With r2SCAN meta-GGA, we obtain for the (10-10) surface of La3AuSiS7 in P63 (ending in half a plane of Au over S) a half the trace of the surface stress tensor (tensile positive) of 1.3 N/m.
With r2SCAN meta-GGA, we obtain for La4NiSn3 in Pmm2 a DOS(EF) (with SOC) of 0.77 per eV per atom.
With r2SCAN meta-GGA, we obtain for ThInH in Cmcm a Th 6d orbital occupancy per atom of 2.7, an occupied Th 6d band center relative to the Fermi level of -2.80 eV, a Th 5f orbital occupancy per atom of 0.5, an occupied Th 5f band center relative to the Fermi level of -1.82 eV, an In 5s orbital occupancy per atom of 1.0 and an occupied In 5s band center relative to the Fermi level of -6.02 eV.
With r2SCAN meta-GGA, we obtain for Ca₁₁Au₄Sn₉ in Cmmm, #65 a V/N of 26.3 A^3/atom.
Calculations on SbN9 in R-3 with r2SCAN+rVV10 (remark: doubtful) yield a hole conductivity effective mass (directional harmonic mean) of 1.618 m_e.
With r2SCAN+rVV10, we obtain for BaZnOTe in P6₃mc, #186 (at 300 K) a κL of 3.3 W/m·K, a κ_lat without phonon-isotope scattering of 3.3 W/m·K, a lattice thermal conductivity of a polycrystal with 100 nm grains of 2.3 W/m·K, a phonon thermal diffusivity Dph of 2.2 mm²/s, a volumetric heat capacity at constant volume of 1.51 MJ/(m³ K) and a mode-heat-capacity-weighted average anharmonic linewidth as a percentage of frequency of 1.9.
With r2SCAN+U, we obtain for LiMoO₃ in Cc, #9 a bulk modulus of 137 GPa.
With r2SCAN meta-GGA, we obtain for VNi2Ga on β-Ga2O3(100) an interfacial energy γ of 1.46 J m⁻².
Calculations on La₃₂CTe₂₃ in I4̄, #82 (no spin) with r2SCAN+rVV10 yield a V/N of 31.2 A^3/atom.
With r2SCAN+rVV10, we obtain for KEuGeS₄ in P2₁, #4 a Js of 0.39 T and a Fermi-level spin polarization of 95 %.
Calculations on a (101) slab of CaB₄S₇ in Pmn2₁, #31 with r2SCAN meta-GGA (remark: may be polar) yield a specific surface energy of 0.49 J m⁻².
Calculations on Ni₃Ge₂S₂ in R3̄m, #166 with r2SCAN meta-GGA yield an imaginary part of the interband dielectric function at 0.5 eV of 64, an imaginary part of the interband dielectric function at 0.75 eV of 36, an imaginary part of the interband dielectric function at 1 eV of 26, an imaginary part of the interband dielectric function at 1.25 eV of 27, an imaginary part of the interband dielectric function at 1.5 eV of 24 and an imaginary part of the interband dielectric function at 2 eV of 20.
Calculations on electrons in PtCr₂O₈ in C2/m, #12 with HSE06 + spin-orbit coupling yield a Seebeck coefficient α for a doping density of 1e+18/cm³ at 900 K of -747 μV/K, a Seebeck coefficient α for a doping density of 1e+19/cm³ at 900 K of -549 μV/K, a Seebeck coefficient α for a doping density of 1e+20/cm³ at 900 K of -352 μV/K and a Seebeck coefficient α for a doping density of 1e+21/cm³ at 900 K of -161 μV/K.
Measurements on BaGe2 (Pnma) find a band gap of 1.0 eV (orthorhombic) and a density of 5.14 g/cm³ (orthorhombic BaSi2 type). With HSEsol, we obtain for BaGe2 in Pnma a calculated minimum direct energy gap of 1.01 eV, a calculated band gap in the presence of spin-orbit coupling of 0.88 eV, a calculated density of 5.33 g cm⁻³ and an energy above the convex hull of competing phases of -37 meV atom⁻¹.
With r2SCAN meta-GGA, we obtain for HfZrCoSi₂ in C2/m, #12 an absolute value of the spin moment μS at the Co site (SOC included) of 0.84 μB.
With r2SCAN + spin-orbit coupling, we obtain for holes in C₈H₄O₄Sn in C2, #5 (remark: The holes are so heavy that they may hop rather than move in bands, which the calculation assumes) a Seebeck coefficient α for a doping density of 1e+18/cm³ at 900 K of 762 μV/K, a Seebeck coefficient α for a doping density of 1e+19/cm³ at 900 K of 564 μV/K, a Seebeck coefficient α for a doping density of 1e+20/cm³ at 900 K of 364 μV/K and a Seebeck coefficient α for a doping density of 1e+21/cm³ at 900 K of 155 μV/K.
Calculations on Sc₆GaSb₂ in P6̄2m, #189 with r2SCAN meta-GGA yield a net spin moment with SOC of 5.91 μB per formula unit.
With HSE06 + spin-orbit coupling, we obtain for electrons in MgSO₄·5H₂O in P1̄, #2 a Seebeck coefficient α for a doping density of 1e+18/cm³ at 600 K of -498 μV/K, a Seebeck coefficient α for a doping density of 1e+19/cm³ at 600 K of -302 μV/K and a Seebeck coefficient α for a doping density of 1e+20/cm³ at 600 K of -128 μV/K.
Calculations on Mg₂NiAg in P4/mmm, #123 with SevenNet-0 (machine-learned potential) yield a lowest optical phonon frequency at Γ (imaginary shown as negative) of 94.61 cm^-1.
With r2SCAN meta-GGA, we obtain for K₃B₆O₁₀Cl in R3m, #160 (at 300 K) a κL of 2.0 W/m·K, a κ_lat without phonon-isotope scattering of 2.0 W/m·K, a lattice thermal conductivity of a polycrystal with 100 nm grains of 1.7 W/m·K, a phonon thermal diffusivity Dph of 1.1 mm²/s and a volumetric heat capacity at constant volume of 1.86 MJ/(m³ K).
Calculations on K₃Na₄Hg₄ in Immm, #71 with r2SCAN meta-GGA yield a N_5d(EF) of Hg in states/(eV·Hg atom) of 0.004.
Calculations on LaCo₃Ga₂ in P6/mmm, #191 with r2SCAN meta-GGA yield a maximum atomic magnetic moment μ_max of 1.44 μB, a Js of 0.00 T, an absolute DOS spin polarization at EF of 0.00 % and a magnetic energy difference ΔE = E_other − EFM (lowest-energy other order) of -22 meV per magnetic atom.
With r2SCAN meta-GGA, we obtain for TiPd₄Zn₃ in I4/mmm, #139 an imaginary part of the interband dielectric function at 0.5 eV of 38, an imaginary part of the interband dielectric function at 0.75 eV of 35, an imaginary part of the interband dielectric function at 1 eV of 36, an imaginary part of the interband dielectric function at 1.25 eV of 36, an imaginary part of the interband dielectric function at 1.5 eV of 34 and an imaginary part of the interband dielectric function at 2 eV of 35.
With r2SCAN meta-GGA, we obtain for TaPt₆In in P4/mmm, #123 a bulk modulus of 242 GPa.